a model fitted to full electron-phonon transport (PBEsol, on bands fitted to HSE06's, with spin-orbit coupling) gives chalcopyrite BeSnAs₂ a best power factor with holes, as a mean over directions, by a model fitted to full matrix elements of 21 μW/(cm K²) and a best power factor with electrons, as a mean over directions, by a model fitted to full matrix elements of 20 μW/(cm K²).